DFT results

Formula	Space group	Method	Remark	Result
PbHfO3	Pna21	DFT (r2SCAN)	-	conventional cell volume 282.2 Å³; number of formula units Z 4
CsSc12Hf8B4S18	Pmm2	r²SCAN+rVV10	-	unit cell volume 792.9 Å³; number of atoms in the cell 43
Cl4H2KRb	I422	DFT-PBEsol	-	unit-cell volume 391.4 Å³; number of formula units Z 2
AgNiSn	P4_2/mmc	DFT-PBEsol	-	conventional cell volume (6 atoms) 106.6 Å³
InGaAs2	R-3m	DFT-PBEsol	-	cell volume V (hexagonal axes, 12 atoms) 246.7 Å³
Ag2GeIn	P4/mmm	r²SCAN+rVV10+SOC	-	unit-cell volume (Z = 1) 75.12 Å³; volume per atom 18.78 Å³
lutetium polonide	P6_3/mmc	HISS	-	unit cell volume (4 atoms) 121.5 Å³
Na3Nb2O9Ta	Amm2	DFT-PBEsol	-	cell volume V 370.1 Å³; number of formula units Z 2; volume per atom 12.34 Å³
Na2CdSnSe4	I-4	vdW-DF3-opt1	doubtful: it relaxed to a cell whose proportions differ from the given one's by over 8%	cell volume V (Z = 2) 471.2 Å³; volume per atom 29.45 Å³
B12LiMg2Nb3	P6/mmm	DFT (r2SCAN)	-	volume of the unit cell 168.5 Å³; number of formula units Z 1
Ge3Mg6Si	Imma	DFT-PBEsol	-	unit cell volume 782.4 Å³; number of atoms in the cell 40
In6SSe5	Cm	PET-OMat-S+D3(BJ) (machine-learned potential)	-	unit cell volume 691.1 Å³; number of atoms in the cell 24; volume per atom 28.80 Å³